Calculated properties

* sodium cadmium zirconium sulfide (Na2CdZrS4) in P2/m, No. 10: DFT-r2SCAN m*_h,b 0.32 m_0, hole effective mass along [100] 1.2 m_0, effective mass of holes along c* 31 m_0
* barium silver scandium selenide (BaAgScSe3) in P2_1/m, No. 11: r²SCAN+rVV10 m*_h,b 0.28 m_0, hole effective mass m_h* at 19° to the [101] axis 1.1 m_0, hole effective mass m_h* at 11° to the [10−1] axis 1.9 m_0